First-principles data

Within r2SCAN, ordered In<sub>0.5</sub>Ga<sub>1.5</sub>O<sub>3</sub> (No. 8) is found to have a hydrostatic charge constant (d<sub>h</sub>) of 19.4 pC/N, a max. piezoelectric shear coefficient d<sub>shear</sub> of 41.6 pC/N and a k²_max (thickness-shear mode) of 29.9 %.